Simulation summary

With DFT-r2SCAN, we obtain for Li2CaMgCl6 (R3) a distance to the next valence band of 0.00 eV. Calculations on C16H12 (P21/c, No. 14) with r²SCAN+rVV10 yield a bulk modulus of 12 GPa.